First-principles data

Compound & Space group & Method & Result \\
\hline
Fe3Al2B2 & Cmmm & GGA-PBEsol & V/N 9.6 A^3/atom \\
LaAu$_{2}$Al$_{4}$ & Pnma & r²SCAN & density of states at the Fermi energy including spin-orbit interaction 0.24 per eV per atom \\
Cu$_{2}$ZnSnSeS$_{3}$ & P1 & r²SCAN & conduction-band Fröhlich electron–phonon coupling constant 0.129; electron polaron stabilization energy 4.3 meV; polaron-renormalized electron effective mass 0.10 m0; hole–LO-phonon Fröhlich coupling α$_{h}$ 0.312; hole-polaron binding energy E$_{b}$ 11 meV; mean LO phonon frequency ω$_{LO}$ 34 meV \\
W$_{3}$MoSe$_{2}$S$_{6}$ & P3m1 & r2SCAN and r2SCAN+rVV10 & ε$_{inf}$ 11.3; phonon contribution to the static permittivity 0.07; refr. index 3.36; birefringence 1.344; below-gap reflectance 0.293; electronic polarizability 41.5 Å³ per formula unit \\
C2/m MnPS3(001) on P-3m1 SrMg2As2(0001) & - & r2SCAN+rVV10 & work of interfacial separation 0.308 J/m2; minimum interfacial distance 2.91 Å; interfacial dipole -0.0318 eV \\
Hf$_{3}$TaN$_{2}$ & Cmcm & r²SCAN & partial DOS of Hf 5d states at E$_{F}$ per eV and Hf atom 0.39; partial DOS of Ta 5d states at E$_{F}$ per eV and Ta atom 0.54; partial DOS of N 2p states at E$_{F}$ per eV and N atom 0.093 \\
Pt$_{2}$S$_{2}$SeTe & P3m1 & r²SCAN & electronic density of states near the Fermi level (within about 0.4 eV) 0.210 states/eV per atom \\
V$_{2}$Pd$_{2}$Pt & Cmmm & r2SCAN+SOC & V orbital moment for magnetization along the c axis 0.003 μB \\